Simulation summary

At the r2SCAN+U+rVV10 level, BaCuO2 (#5) shows a volume of 17.9 Å³/atom. At the r2SCAN level, Pt2Zn (#10) shows an elastic constant (C46) of 14.2 GPa. According to HSE06, Cs2Li3GaS4 (#72) has a computed least direct gap of 4.34 eV and a computed band gap with spin-orbit coupling of 4.34 eV. According to r2SCAN, Ba6Pd2N (#14) has a resistivity times mean free path along worst axis of 61.9 ×10⁻¹⁶ Ω m². According to PBEsol, GeSi7 (P3m1) (-0.5% biaxial strain in the (10-10) plane) has a computed smallest direct gap of 0.730 eV. According to r2SCAN+U+rVV10, GeW2O7 (P-1) has a formation energy of -2.00 eV/atom. According to r2SCAN, NiGa3 (#63) has a states at the Fermi level of 0.25 per eV per atom. At the r2SCAN+U level, Cu6NbO8 (#22) shows a magnetisation of 0.061 T and a spin polarisation at Fermi level of -41 %. At the r2SCAN level, NbRuO4 (#31) (periodic 2/2 multilayer) shows a formation energy of -2.11 eV/atom. At the r2SCAN level, CaMo2O7 (P21) shows an energy above hull of 98 meV/atom, a cohesive energy of 5.71 eV/atom and a density of 3.08 g/cm³. At the HSE06 level, BaCaCdBr6 (P-31c) shows a computed least direct gap of 4.87 eV, a computed band gap with spin-orbit coupling of 4.72 eV and a computed least direct gap with spin-orbit coupling of 4.72 eV. According to r2SCAN, LaRu4Ge6 (#121) has a reflectance (450 nm) of 49 %, a reflectance (550 nm) of 49 %, a reflectance (633 nm) of 45 % and a reflectance (650 nm) of 45 %. According to r2SCAN with spin–orbit coupling, ordered SnSe0.25S0.75 (#6) has a valence spin splitting of 6 meV and a conduction spin splitting of 15 meV. According to r2SCAN+rVV10, Cu3Ga3Te4Se2 (C2) has an electron density of states mass of 0.084 m_e, an effective density of conduction states at 300 K of 6.1e+17 per cm³, a distance to the next conduction band of 0.72 eV, a hole mass of 0.53 m_e, a hole density of states mass of 0.86 m_e and an effective density of valence states at 300 K of 2e+19 per cm³. According to r2SCAN, Er3Ni6Ga2 (#229) has a mean Bader basin volume (Er) of 17.3 Å³, a mean Bader basin volume (Ni) of 13.9 Å³ and a mean Bader basin volume (Ga) of 16.7 Å³. At the r2SCAN+U level, the (0001) surface of MnSn(BO3)2 (R-3) (ending in half a plane of Mn over BO3) shows a moment within spheres of topmost atoms (Mn) of 3.95 μB. At the r2SCAN level, Ru5Pt4 (I4/mmm) (remark: metallic, and in good metals electrons carry most of the heat) shows a bulk over shear modulus of 1.79, a longitudinal sound speed of 5.65 km/s, a transverse sound speed of 3.20 km/s, a mean sound speed of 3.55 km/s, a Debye temperature of 436 K and a minimum lattice thermal conductivity of 1.1 W/(m K). At the r2SCAN level, Ba on Hf's site next to Nb on Hf's site in monoclinic HfO2 (P21/c) (remark: the host may rearrange around Ba_Hf–Nb_Hf(+2); a lower state of Ba_Hf–Nb_Hf(+2) may be missing; the host may rearrange around Ba_Hf(+1); a lower state of Ba_Hf(+1) may be missing) shows a binding energy (positive if they attract) (Ba_Hf(+1) + Nb_Hf(+1) → Ba_Hf–Nb_Hf(+2)) of 0.13 eV. At the r2SCAN level, Ca2PdSn8 (#123) shows a shear modulus of 19.8 GPa, a Young's modulus of 53.1 GPa, a Poisson ratio of 0.34, a density of 6.68 g/cm³, a hydrostatic bulk modulus of 55.0 GPa and a universal anisotropy index of 0.08. According to r2SCAN with HSE06 band edges, ReB2 deposited on 6H-SiC(000-1) (remark: this method failed its lab check) has an electron barrier of 0.71 eV and a hole barrier of 2.20 eV. According to HSE06, the (112) surface of Ba3ZrS5 (I4/mcm) (ending in half a plane of Ba4S2 over 2 S, from the bulk band edges) has a surface ionization energy of 3.88 eV. At the r2SCAN+U level, Mn6O7F5 (#8) shows a distance to the next valence band of its spin of 0.00 eV. At the r2SCAN level, Hf2MnZn (P4/mmm) shows a mean Bader charge (Hf) of 1.04 e, a mean Bader charge (Mn) of -1.00 e and a mean Bader charge (Zn) of -1.08 e. According to r2SCAN with HSE06 band edges, interstitial La in La(CN2)Cl (P21/m) has an emission width at 300 K (hole capture at charge +2) of 0.45 eV. According to HSE06 with spin–orbit coupling, ordered WSe0.5S1.5 (#6) has a undoped Seebeck coefficient (900 K) of -76 μV/K. According to r2SCAN+U, Li3Cr2VO6 (#12) has a distance to the next valence band of its spin of 0.05 eV. According to r2SCAN, Bi3TiNbO9 (#4) has a mean electron effective mass of 1.40 m_e. At the G0W0 with the Bethe-Salpeter equation (from r2SCAN) level, LiTiO(PO4) (#62) shows a computed optical gap by G0W0 and the Bethe-Salpeter equation of 4.50 eV, an energy of the lowest direct exciton by G0W0 and the Bethe-Salpeter equation of 4.54 eV and a computed binding energy of the exciton that the optical gap counts of 1.60 eV. According to PET-MAD-S 1.6 (machine-learned potential), ordered Mg0.5Zn0.5KHF2 (#139) has a formation energy of -2.27 eV/atom. At the r2SCAN+rVV10 level, C2H5Cl (#14) shows an elastic constant (C11) of 15.4 GPa, an elastic constant (C12) of 6.5 GPa, an elastic constant (C13) of 5.8 GPa, an elastic constant (C22) of 17.6 GPa, an elastic constant (C23) of 5.3 GPa and an elastic constant (C33) of 13.9 GPa. At the r2SCAN+rVV10 level, MoGe4P4 (#2) shows a net magnetic moment of 0.00 μB/atom. According to r2SCAN+rVV10 shifted to the HSE06 gap, Cu3P2Se8 (#164) has a refractive index at long wavelengths of 3.37, an electronic permittivity of 11.4, a refractive index at 589 nm of 3.45, a birefringence at long wavelengths of 0.180, a birefringence at 589 nm of 0.555 and an onset of direct absorption at 1 per μm of 1.04 eV.